With LDA, we obtain for AuGeBi [P3m1, no. 156] an average volume per atom of 22.7 A^3/atom.
Calculations on BaCaPd2O5 [Cmcm] with r²SCAN yield a net magnetization of 0.00 μB per atom.
Calculations on Mg2AgAlS4 [I-42m, no. 121] with TASK yield a hole effective mass mh* harmonically averaged over directions of 2.017 m_e.
Calculations on an In-on-Mo substitution (site 1 of 2) in Mo2VSnS8 [P3m1, no. 156] (substituted fraction x = 1/6) with PBEsol+DMFT yield a largest lasting magnetic moment of any d shell in the paramagnetic regime of 0.610 Bohr magnetons and a largest instantaneous d-shell moment m_inst of 1.848 Bohr magnetons.
With r²SCAN, we obtain for ScRu3Ga4 [Pmma, no. 51] a Drude plasma energy ħΩ_p of 4.05 eV, a Fermi-surface rms average of vF of 4.83 ×10⁵ m/s, a product of resistivity and mean free path of 15.2 ×10⁻¹⁶ Ω m², a smallest intraband plasma frequency of 3.39 eV, a Drude plasma energy (maximum over directions) of 4.35 eV and a resistivity × MFP along the best axis of 13.3 ×10⁻¹⁶ Ω m².
Calculations on Ta4Ga2N [Pbam, no. 55] with r2SCAN+rVV10 yield a theoretical VBM–CBM gap of 0.00 eV.
Calculations on Y6Ni13Al4 [Im-3m, no. 229] with r²SCAN yield an unscreened Drude plasma energy of 2.72 eV, a lowest plasmon energy of 13.84 eV, a −ε1/ε2 at 633 nm of 0.34, a solar absorptance αs (opaque) of 39 %, a VLT (10 nm film) of 24 % and an absorptive part ε2 of the interband dielectric function averaged from 800 to 2500 nm of 45.
With r²SCAN, we obtain for Y5Mg4Ru4 [I4/m, no. 87] a DOS(EF) of 0.40 per eV per atom.
Calculations on the (101) surface of ordered Mg0.5Cd0.5Te0.75Se0.25 [C2, no. 5] with r2SCAN+rVV10 yield a surface ionization potential (IP) of 5.94 eV.
Calculations on Ti2In [Cmcm, no. 63] with HSE06 yield a wavenumber of the lowest-lying optical phonon at the Brillouin zone centre (negative if imaginary) of 28.31 1/cm.
Calculations on a F-on-O substitution in BiTeO4 [C2, no. 5] (Wyckoff position 4c at (0.1, 0.3, 0.36)) with r2SCAN with HSE06 band edges yield a (−/+) charge transition level above the VBM of 2.45 eV and a (−/+) charge transition level below the CBM of 1.29 eV.
With r2SCAN0, we obtain for chalcostibite CuSbS2 [Pnma] (-1.5% biaxial strain in the (001) plane, other dimensions held) a theoretical VBM–CBM gap of 2.51 eV. Experimentally, CuSbS2 (Pnma) has a band gap of 1.5 eV (direct, p-type).
With HSE06, we obtain for La2BiRhO6 [P21/c, no. 14] a theoretical VBM–CBM gap of 2.62 eV.
With HSE06, we obtain for a neutral Cu vacancy in CsCu4S3 [P4/mmm, no. 123] (32 atoms per supercell, pure elements as reference) (remark: doubtful: it includes the strain energy of another functional's geometry) a formation energy E_f of 1.05 eV.
With r²SCAN, we obtain for Hf2NbN3 [C2/m, no. 12] a Vzz at the Nb nucleus of -0.62 ×10²¹ V/m², a quadrupole asymmetry parameter for niobium of 0.64, a Nb quadrupolar coupling magnitude of 4.83 MHz and a highest NQR transition frequency for Nb of 0.778 MHz.
Calculations on Sr5GeSi2 [I4/mcm] with r²SCAN yield an elastic tensor component C11 of 65.6 GPa, an elastic tensor component C12 of 15.5 GPa, an elastic tensor component C13 of 21.9 GPa, an elastic tensor component C33 of 51.2 GPa, an elastic tensor component C44 of 23.9 GPa and an elastic tensor component C66 of 31.4 GPa.
With PET-MAD-S 1.6 (machine-learned potential), we obtain for Pd5In [P-6m2] a wavenumber of the lowest-lying optical phonon at the Brillouin zone centre (negative if imaginary) of 48.31 1/cm.
Calculations on Ta2GaC [R3m, no. 160] with r²SCAN yield a tantalum 5d density of states at the Fermi energy per eV per tantalum atom of 0.58, a gallium 4s density of states at the Fermi energy per eV per gallium atom of 0.006, a gallium 4p density of states at the Fermi energy per eV per gallium atom of 0.095 and a carbon 2p density of states at the Fermi energy per eV per carbon atom of 0.062.
Calculations on Y2Si(AsF6)4F6 [C2/m, no. 12] with r²SCAN yield an average volume per atom of 13.2 A^3/atom.
Calculations on IrPd2Sn4 [R-3m, no. 166] with rev-vdW-DF2 (remark: doubtful: it includes the strain energy of another functional's geometry) yield an enthalpy of formation of -0.19 eV atom⁻¹.
With r²SCAN, we obtain for amorphous Si74Al18Y8 oxide (remark: a learned potential made the glass) a ΔE_form of -2.997 eV atom⁻¹.
Calculations on MgIn2Bi [P4/mmm, no. 123] with r2SCAN+rVV10 yield an enthalpy of formation of -0.04 eV atom⁻¹.
Calculations on TiTa3C2As2 [P3m1, no. 156] with r²SCAN yield a titanium 3d density of states at the Fermi energy per eV per titanium atom of 0.50, a tantalum 5d density of states at the Fermi energy per eV per tantalum atom of 0.36, a carbon 2p density of states at the Fermi energy per eV per carbon atom of 0.057, an arsenic 4s density of states at the Fermi energy per eV per arsenic atom of 0.010 and an arsenic 4p density of states at the Fermi energy per eV per arsenic atom of 0.10.
Calculations on Cs2IrH4F10 [P21/c, no. 14] with r²SCAN yield a valence band edge splitting ΔEv between spin channels of 0.26 eV and an energy separation between the spin-up and spin-down conduction band minima of 2.43 eV.
With LDA, we obtain for ZrPt2Ga [P63/mmc] an average volume per atom of 16.6 A^3/atom.
Calculations on La2FeGa2Ge4 [I4/mmm, no. 139] with r²SCAN yield a Vzz at the Ga nucleus of -1.71 ×10²¹ V/m², a quadrupole asymmetry parameter for gallium of 0.21, a Ga quadrupolar coupling magnitude of 7.08 MHz, a highest NQR transition frequency for Ga of 3.57 MHz, a Vzz at the Ge nucleus of -4.16 ×10²¹ V/m² and a quadrupole asymmetry parameter for germanium of 0.16.
Calculations on CaPbGeCl6 [P42nm] with r2SCAN+rVV10 yield an enthalpy of formation of -1.67 eV atom⁻¹.
Calculations on In2Se5 [I4/m, no. 87] with r2SCAN+rVV10 yield a mean net atomic charge of In from Bader analysis of 1.15 e and a mean net atomic charge of Se from Bader analysis of -0.46 e.
Calculations on Re4Xe3O10F14 [P-1, no. 2] with r2SCAN+rVV10 shifted to the HSE06 gap yield a refractive index in the long-wavelength limit of 1.87, a high-frequency dielectric constant of 3.51, a n at 589 nm of 1.93, a long-wavelength Δn of 0.349, a double refraction for 589 nm light of 0.411 and a constringence of 19.
Calculations on WRhPt2 [Pmmn, no. 59] with r²SCAN (remark: metallic, and in good metals electrons carry most of the heat) yield a bulk modulus divided by modulus of rigidity of 2.82, a longitudinal sound velocity of 4.88 km/s, a speed of sound (transverse waves) of 2.39 km/s, a mean sound speed of 2.69 km/s, a characteristic Debye temperature Θ of 326 K and a κph,min of 0.89 W/(m·K).
With r²SCAN, we obtain for Sr(N3)2 [Fddd] a BTE-calculated LTC along the a axis at room temperature using r2SCAN of 1.62 W/(m·K), a phonon thermal conductivity along b at room temperature from r²SCAN Boltzmann transport calculations of 1.83 W/(m·K), a c-axis phonon thermal conductivity κph at room temperature (Boltzmann transport equation, r²SCAN meta-GGA) of 1.26 W/(m·K), a phonon mean free path at 50% cumulative lattice thermal conductivity at room temperature (BTE, r2SCAN) of 8.2 nm, a r2SCAN-BTE orientationally averaged lattice thermal conductivity at room temperature in the isotopically pure limit of 1.57 W/(m·K) and a 4ph scattering rate Γ_4ph normalised by the total rate for heat-carrying modes at room temperature (BTE with r2SCAN force constants) of 47.0 %.
With r2SCAN+rVV10, we obtain for AuSO4 [P-1] a valence-band density-of-states effective mass of 5.0 m_e, an effective density of states in the valence band at room temperature of 2.8e+20 per cm³ and a valence-band separation Ev1 − Ev2 of 0.69 eV.